Simulation summary

formula, space group, method, result
trigonal SrCd2Sb2, "P-3m1, no. 164", PET-OMat-S (machine-learned potential), conventional cell volume (Z = 1) 157.6 Å³; volume per atom 31.52 Å³
Cs2TaBr6, P-3m1, PET-OMat-S (machine-learned potential), conventional cell volume 345.2 Å³; number of atoms in the cell 9